LDA+U gives GdIn3 in Pm-3m (remark: other calculations of this phase find no net moment) a total magnetic moment of 7.11 μB/formula unit.

r²SCAN predicts that Fe3CoP2 in Pmc21 has a total magnetic moment of 5.30 μB/formula unit.

GGA-PBEsol gives full-Heusler MnRu2Sn (remark: not the ground state) a total magnetic moment of 3.07 μB/formula unit.

r2SCAN+U+rVV10 predicts that Fe2ZrI8 in C2/m has a total magnetic moment of 0.00 μB/formula unit.

r2SCAN0 gives Cs2LiYF6 in Fm-3m a total magnetic moment of 0.00 μB/formula unit.

rev-vdW-DF2 predicts that SrSn2As2 in R-3m has a total magnetic moment of 0.00 μB/formula unit.

r2SCANh predicts that Bi8CuSi7O28 in P1 (remark: the magnetic order is undecided) has a total magnetic moment of 3.00 μB/formula unit.

r²SCAN gives La5Mn3N8 in P4/mmm a total magnetic moment of 0.00 μB/formula unit.

r²SCAN gives alpha-Sr2CrO4 in I4/mmm a total magnetic moment of 0.00 μB/formula unit.

r²SCAN predicts that Sc2Tc3Rh in P63/mmc has a total magnetic moment of 0.00 μB/formula unit.

r²SCAN predicts that Mn2Sn3Si4 in I4/mmm has a total magnetic moment of 0.00 μB/formula unit.

r²SCAN predicts that BaMn2Sb2 in I4/mmm has a total magnetic moment of 0.00 μB/formula unit.

r²SCAN predicts that L12 MnNi3 has a total magnetic moment of 5.52 μB/formula unit.

r²SCAN gives La2WN3 in Immm a total magnetic moment of 0.00 μB/formula unit.

r²SCAN predicts that rock-salt MnN in Fm-3m has a total magnetic moment of 0.00 μB/formula unit.

r2SCAN+SOC predicts that LaCoZn6 in P4/mmm (remark: not the ground state; doubtful) has a total magnetic moment of 1.69 μB/formula unit.

r2SCAN+D3 predicts that bismuth orthoniobate in Cc has a total magnetic moment of 0.00 μB/formula unit.

r²SCAN gives cesium scandium double molybdate in P-3m1 a total magnetic moment of 0.00 μB/formula unit.

MS1 predicts that Dy2CuAu in Fm-3m (remark: another spin order may be lower) has a total magnetic moment of 9.60 μB/formula unit.

r²SCAN predicts that SrHfAsN in P4/nmm has a total magnetic moment of 0.00 μB/formula unit.

r²SCAN gives Zr6NiBi2 in P-62m a total magnetic moment of 0.00 μB/formula unit.

r²SCAN predicts that Na8Cd3S7 in Imm2 has a total magnetic moment of 0.00 μB/formula unit.

r2SCAN+rVV10 predicts that RbFeN in P4/nmm has a total magnetic moment of 0.00 μB/formula unit.

r²SCAN gives Ni3Al2O6 in Pnnm a total magnetic moment of 0.00 μB/formula unit.

r2SCAN+D4 predicts that LuHS in P-6m2 has a total magnetic moment of 0.00 μB/formula unit.

r²SCAN predicts that Ba2LaMn3O7 in Pmmm (remark: the magnetic order is undecided) has a total magnetic moment of 0.00 μB/formula unit.

r2SCAN+rVV10 gives LaBiO3 in Pnma a total magnetic moment of 0.00 μB/formula unit.

GGA-PBE gives Mn5Zn5B2 in C2 (remark: another spin order may be lower) a total magnetic moment of 0.59 μB/formula unit.

r²SCAN gives SrTiF4 in I41/amd a total magnetic moment of 2.00 μB/formula unit.

OFR2 predicts that AgNi2Co3 in P4/mmm (remark: another spin order may be lower) has a total magnetic moment of 6.73 μB/formula unit.

r²SCAN predicts that CoPd2As6 in Pbca has a total magnetic moment of 0.00 μB/formula unit.

rVV10 predicts that La2FeNiO6 in R-3 has a total magnetic moment of 4.01 μB/formula unit.